* Mn3NpO6F2 (C2/m): HSE06 hybrid DFT size of the largest magnetic moment inside any manganese atomic sphere 4.23 Bohr magnetons, size of the largest magnetic moment inside any neptunium atomic sphere 1.28 Bohr magnetons, size of the largest magnetic moment inside any fluorine atomic sphere 0.11 Bohr magnetons
* C7H6Cl2OS (P212121): r²SCAN+rVV10 EFG Vzz (O) 15.9 ×10²¹ V/m², (Vxx − Vyy)/Vzz at the O site 0.30, O NQCC (absolute value) 9.82 MHz, O NQR frequency ν_NQR (highest line) 2.89 MHz, EFG Vzz (S) -18.8 ×10²¹ V/m², (Vxx − Vyy)/Vzz at the S site 0.20
* Sr4SnN4 (P-1): r2SCAN meta-GGA avg. Bader vol. (Sr) 19.1 Å³, avg. Bader vol. (Sn) 16.9 Å³, avg. Bader vol. (N) 20.2 Å³
* cubic Ag4MnCl6F (#216): r²SCAN+U+rVV10 F 2p PDOS per atom integrated over occupied states 5.8, fluorine 2p band centre (filled states only, Fermi level at zero) -3.82 eV